First-principles data

lithium calcium oxide (Li2CaO2) (space group P-3m1) by r2SCAN meta-GGA → unit cell volume 52.10 Å³, number of atoms in the cell 5, volume per atom 10.42 Å³
Hg3Se2Te (space group P-3m1) by r2SCAN meta-GGA → conventional cell volume (6 atoms) 151.5 Å³
ZnO (space group F-43m) by vdW-DF2 → cell volume 104.2 Å³, number of formula units Z 4
CdO (space group Fm-3m) by DFT (PBEsol) → cell volume V 104.3 Å³, number of formula units Z 4
cobalt iridium palladium germanide (CoIr2PdGe4) (space group Pm) by DFT (PBEsol) → unit cell volume 119.0 Å³, number of atoms in the cell 8, volume per atom 14.87 Å³
Ta2AgCo3Ni2 (space group Cmmm) by DFT (PBEsol) → unit cell volume 200.1 Å³, number of atoms in the cell 16
yttrium platinum arsenide (Y2PtAs2) (space group R-3m) by r2SCAN meta-GGA → cell volume (hexagonal axes, Z = 6) 666.0 Å³
Na2MgSn (space group P63/mmc) by PET-OMat-S (machine-learned potential) → cell volume (Z = 2) 224.6 Å³